r²SCAN gives Ag3Au2Ge (space group Imma) a states at the Fermi level of 0.29 per eV per atom. r²SCAN predicts that TiTaNiAu (space group P4mm) has a states at the Fermi level of 0.48 per eV per atom. r²SCAN predicts that ScZn12 (space group I4/mmm) has a states at the Fermi level of 0.19 per eV per atom. r²SCAN predicts that YbCu4Ag (space group F-43m) has a states at the Fermi level of 0.71 per eV per atom. r²SCAN+U+rVV10 gives BaAgCu2Cl6 (space group P-1) a states at the Fermi level of 0.42 per eV per atom. r²SCAN predicts that Mg2Au2Sn (space group P4/mbm) has a states at the Fermi level of 0.27 per eV per atom. r²SCAN gives Sr5Rh19P12 (space group P-62m) a states at the Fermi level of 0.59 per eV per atom. r²SCAN gives BaPd6Ga4 (space group P-6m2) a states at the Fermi level of 0.41 per eV per atom. r²SCAN gives CaLaPtAu (space group F-43m) a states at the Fermi level of 0.58 per eV per atom. r²SCAN gives Sc6IrGe2 (space group P-62m) a states at the Fermi level of 0.66 per eV per atom. r²SCAN predicts that Ir2ZnB (space group Cmcm) has a states at the Fermi level of 0.32 per eV per atom. r²SCAN gives Sc2AlSi2 (space group P4/mbm) a states at the Fermi level of 0.31 per eV per atom. r²SCAN gives Ti2NiAl3 (space group P6_3/mmc) a states at the Fermi level of 0.55 per eV per atom. r²SCAN gives Ti2InB2 (space group Cmmm) a states at the Fermi level of 0.39 per eV per atom. r²SCAN gives Ca4PdAg2 (space group R-3m) a states at the Fermi level of 0.50 per eV per atom. r²SCAN predicts that Y2ON (space group C2/c) has a states at the Fermi level of 0.22 per eV per atom. r²SCAN predicts that Na3Tl5 (space group I4/mmm) has a states at the Fermi level of 0.45 per eV per atom. r²SCAN gives TiTaC2 (space group P4/mmm) a states at the Fermi level of 0.29 per eV per atom. r²SCAN gives Ca2Zn3Ga2 (space group C2/m) a states at the Fermi level of 0.42 per eV per atom. r²SCAN gives La4CoAg3 (space group P4/mmm) a states at the Fermi level of 0.86 per eV per atom. r²SCAN predicts that ThPtIn (space group P-62m) has a states at the Fermi level of 0.41 per eV per atom. r²SCAN predicts that SrPdGe3 (space group I4mm) has a states at the Fermi level of 0.34 per eV per atom. r²SCAN gives Rh3PdGe4 (space group Pm) a states at the Fermi level of 0.27 per eV per atom. r²SCAN predicts that HfNi2Pt (space group P4/mmm) has a states at the Fermi level of 0.18 per eV per atom. r²SCAN gives Sr2Cu3Zn2 (space group C2/m) a states at the Fermi level of 0.50 per eV per atom. r²SCAN+rVV10 gives CsAmS2 (space group R-3m) a states at the Fermi level of 0.58 per eV per atom. r²SCAN gives DyCuSn (space group P63mc) a states at the Fermi level of 0.12 per eV per atom. r²SCAN gives Ti4IrN2 (space group Cmcm) a states at the Fermi level of 0.39 per eV per atom. r²SCAN gives HfMnGa2 (space group P4/mmm) a states at the Fermi level of 0.36 per eV per atom. r²SCAN predicts that Sc3RuAl3Ge2 (space group P-62m) has a states at the Fermi level of 0.23 per eV per atom. r²SCAN predicts that Mn2Ni9Al (space group P4/mmm) has a states at the Fermi level of 0.52 per eV per atom. r²SCAN gives Ca2CuAuP2 (space group P-6m2) a states at the Fermi level of 0.097 per eV per atom.